Computed values

With r²SCAN, we obtain for Ac2AsTe (R-3m) a net moment of 0.00 μB/formula unit.
With r²SCAN, we obtain for orthorhombic AlYGe (Cmcm, orthorhombic) a magnetic moment of 0.00 μB per formula unit.
Calculations on Na5(CN2)2(N3) (P-1) with r²SCAN+rVV10 yield a total spin moment of 0.00 μB per formula unit.
With r²SCAN+rVV10, we obtain for orthorhombic HfSc2Se3S (Amm2, orthorhombic) a net magnetisation of 0.00 μB per formula unit.
Calculations on hexagonal OsB2 with r²SCAN yield a net magnetic moment of 0.00 μB per formula unit.
With HSE06+D3, we obtain for Ca3Cd7(OH)10Cl10 (P2/m) a magnetic moment of 0.00 μB/formula unit.
Calculations on orthorhombic Pd2Mn (Pnma, orthorhombic) with PBE yield a net magnetic moment of 0.00 μB per formula unit.
Calculations on orthorhombic AlTh (Cmcm, orthorhombic) with r²SCAN+rVV10 (remark: the magnetic order is undecided) yield a magnetic moment of 0.45 μB/formula unit.
With HSE06, we obtain for orthorhombic CuKF4 (Cmcm, orthorhombic) a net magnetic moment of 0.00 μB per formula unit.
Calculations on triclinic Pd2Ag5F12 (P-1, triclinic) with r²SCAN yield a net magnetic moment of 0.00 μB per formula unit.
Calculations on orthorhombic MnW (Cmmm, orthorhombic) with PBE (remark: another spin order may be lower) yield a total spin moment of 1.33 μB/formula unit.
With r²SCAN, we obtain for rhombohedral Fe2SiO4 (R3m, rhombohedral) a total spin moment of 8.00 μB/formula unit.